Computed values

r²SCAN predicts that MgYPd (space group Pnma) has a cell volume V (Z = 4) of 259.5 Å³.
r2SCAN+rVV10 gives K₂ZnTe₂ (space group Ibam) a unit cell volume of 694.4 Å³, a number of atoms in the cell of 20 and a volume per atom of 34.72 Å³.
HSE06 predicts that NaScS₂ (space group R3̄m) has a unit cell volume (hexagonal axes, Z = 3) of 241.3 Å³.
r²SCAN gives SrAlSiH (space group P3m1) a conventional cell volume of 76.53 Å³ and a number of atoms in the cell of 4.
PET-OMat-S (machine-learned potential) gives Fe₆CoNi (space group P4/mmm) a unit-cell volume of 92.26 Å³ and a number of atoms in the cell of 8.
rev-vdW-DF2 predicts that Cs₂MgGe₃Se₈ (space group P2₁2₁2₁) has a conventional cell volume of 1730 Å³, a number of formula units Z of 4 and a volume per atom of 30.90 Å³.
PBEsol+U predicts that ZnPb₂HgS₄ (space group P4̄2m) has a unit cell volume (8 atoms) of 219.7 Å³ and a volume per atom of 27.46 Å³.
PBEsol+D3(BJ) gives cesium hexaiodostannate(IV) (Cs₂SnI₆) (space group Fm3̄m) a unit cell volume of 1387 Å³ and a number of formula units Z of 4.
r²SCAN gives Ga₅N₃Se₃ (space group Pmm2) a cell volume V of 179.2 Å³ and a number of atoms in the cell of 11.
PBEsol predicts that LiBaP (space group P6₃/mmc) has a unit-cell volume of 148.0 Å³ and a number of atoms in the cell of 6.
r²SCAN gives B32 sodium thallide a cell volume of 420.0 Å³ and a number of formula units Z of 8.
PBEsol predicts that BaIn₄P₂ (space group C2/m) has a volume of the unit cell of 360.4 Å³ and a number of formula units Z of 2.